Computed values

r2SCAN with HSE06's shift predicts that Ga–Si–O glass (30.3 at.% Ga, 8.1 at.% Si and 61.6 at.% O) (remark: a learned potential made the glass) has a RI at 633 nm of 1.764.